Computed values

When monoclinic BaS5U2 in P2_1/c is calculated with r2SCAN, the electron effective mass in a direction tilted 6 degrees from the c axis is 5.6 m₀ and the electron effective mass along the b axis is 16 m₀.

When Pu3NH5 in C2/c is calculated with r2SCAN, the electron effective mass in a direction tilted 2 degrees from the c axis is 2.7 m₀, the electron effective mass along the b axis is 4.7 m₀ and the electron mass in a direction 2° away from the perpendicular to the b–c plane is 11 m₀.

We ran r2SCAN on monoclinic F7K2Re in C2/c and found that its electron effective mass along the b axis is 48 m₀.

When rhombohedral ordered Ba0.5Ca0.5Se in R-3m is calculated with r2SCAN+rVV10, the electron effective mass in the ab plane is 0.42 m₀ and the me* along c is 0.41 m₀.

When tetragonal Cl12Cs4MnSb in P4/mmm is calculated with r2SCAN+U+rVV10, the electron effective mass in the ab plane is 1.3 m₀ and the me* along c is 2.9 m₀.

When monoclinic LaS6Sr2U in P2_1/c is calculated with r2SCAN+rVV10, the electron effective mass along the b axis is 4.0 m₀ and the electron mass in a direction 20° away from the perpendicular to the b–c plane is 6.3 m₀.

We ran r2SCAN on triclinic CrK2N4W in P1 and found that its electron effective mass at 17° from the b axis is 0.68 m₀, its electron effective mass in a direction tilted 3 degrees from the a axis is 0.95 m₀ and its electron effective mass at 17° from c* is 1.9 m₀.

We ran r2SCAN on triclinic zinc orthophosphate in P-1 and found that its electron effective mass in a direction tilted 16 degrees from the a axis is 0.40 m₀, its electron effective mass at 15° from the normal to the ac plane is 0.45 m₀ and its electron effective mass in a direction tilted 15 degrees from the c axis is 0.49 m₀.

We ran r2SCAN+rVV10 on monoclinic Br4CsMgTl in P2_1/m and found that its electron effective mass in a direction tilted 3 degrees from the a axis is 0.57 m₀, its electron effective mass along the b axis is 0.59 m₀ and its electron effective mass at 3° from c* is 3.3 m₀.

When monoclinic GeO5Sc2 in C2/c is calculated with r2SCAN, the electron effective mass in a direction tilted 15 degrees from the a axis is 1.2 m₀, the electron effective mass along the b axis is 1.4 m₀ and the electron effective mass at 15° from c* is 2.3 m₀.

We ran r2SCAN+rVV10 on triclinic C16H15N3O3S in P-1 and found that its conduction-band effective mass at 9° from [01−1] is 1.2 m₀, its conduction-band effective mass at 15° from [1−1−1] is 5.1 m₀ and its electron mass in a direction 15° away from the perpendicular to the b–c plane is 11 m₀.

We ran r2SCAN on orthorhombic O14P4Pd3Tl2 in Imma and found that its effective mass of electrons along the crystallographic a axis is 1.0 m₀, its electron effective mass along the b axis is 1.8 m₀ and its me* along c is 16 m₀.

When Sr2Cu(BO3)2 in C2/m is calculated with r2SCAN, the electron effective mass along the b axis is 1.7 m₀.

We ran r2SCAN+rVV10 on triclinic C7H7N5O2S in P-1 and found that its electron mass in a direction 14° away from the perpendicular to the b–c plane is 4.6 m₀, its conduction-band effective mass at 16° from [011] is 6.3 m₀ and its conduction-band effective mass at 14° from [1−11] is 24 m₀.

We ran r2SCAN+U+rVV10 on trigonal BaBr9Cs3Mn2 in P-3m1 and found that its electron effective mass in the ab plane is 0.50 m₀ and its me* along c is 0.54 m₀.

When Tl3La2TbS6 in C2/m is calculated with r2SCAN+rVV10, the electron mass in a direction 6° away from the perpendicular to the b–c plane is 0.75 m₀, the electron effective mass along the b axis is 1.3 m₀ and the electron effective mass in a direction tilted 6 degrees from the c axis is 2.0 m₀.